NiInGe in P21/m by r2SCAN meta-GGA => volume of the unit cell (Z = 8) 433.9 Å³
Cu2La2O5 in Pbam by r2SCAN meta-GGA => unit cell volume (Z = 2) 222.4 Å³
Al6PSb3As2 in Pm by r2SCAN meta-GGA => unit cell volume 307.2 Å³, number of atoms in the cell 12
NiPtFe2 in Pmmm by DFT (PBEsol) => unit-cell volume 49.04 Å³, number of formula units Z 1